Calculated properties

We ran HSE06 on alpha-BiO4Ta and found that its theoretical E_gap is 4.53 eV. In experiments on BiO4Ta (phase not stated), the band gap is 2.7 eV.
We ran M05-2X on ordered SrZr0.5Ti0.5N2 in P4mm and found that its theoretical E_gap is 4.98 eV.
We ran HSE06 on RbNaSr2Br6 in R3 and found that its theoretical E_gap is 5.67 eV.
When Ti2PtNiGe2 (titanium platinum nickel germanide) in R3m is calculated with TASK, the theoretical E_gap is 1.00 eV.